r²SCAN predicts that Tb5Zr3Ni16As12 (P-62m) has a density of states at the Fermi energy of 0.50 per eV per atom. GGA-PBEsol predicts that the zinc rhodium copper silicide ZnRhCuSi (F-43m, no. 216) has a lowest ω_opt(Γ) (< 0 if imaginary) of 138.9 cm^-1. r2SCAN+rVV10 gives Ba4AlBi4 intermetallic (P4_2/nmc, no. 137) a density of states at the Fermi energy of 0.60 per eV per atom. r2SCAN+U+rVV10 gives the aluminum titanium bromide Al2TiBr8 (Pnnm, no. 58) (at T = 300 K) a lattice component of thermal conductivity (κl) of 0.65 W/(m K), a lattice thermal conductivity κ_pure of isotopically pure material of 0.65 W/(m K), a lattice thermal conductivity of a polycrystal with 100 nm grains of 0.57 W/(m K), a lattice thermal diffusivity of 0.52 mm²/s, an isochoric volumetric heat capacity of 1.26 MJ/(m³ K) and a heat-capacity-weighted anharmonic linewidth-to-frequency ratio in percent of 3.2.